Simulation summary

r²SCAN+rVV10 run on C7H8BrNO2S (P2_1/c) finished: closest H–N contact distance = 1.02 Å, closest C–H contact distance = 1.08 Å, closest C–C contact distance = 1.39 Å, closest O–S contact distance = 1.44 Å, closest C–Br contact distance = 1.90 Å
r²SCAN run on Rh4TiLa2Si3 (P-4m2) finished: closest Rh–Si contact distance = 2.42 Å, closest Ti–Rh contact distance = 2.52 Å, closest La–Rh contact distance = 3.17 Å
r²SCAN+rVV10 run on YHo3Na4Se8 (R-3m) finished: closest Ho–Se contact distance = 2.85 Å, closest Y–Se contact distance = 2.86 Å, closest Na–Se contact distance = 2.98 Å
r²SCAN run on GaIn2Ba5 (Pbam) finished: closest Ba–Ga contact distance = 3.29 Å, closest Ba–In contact distance = 3.61 Å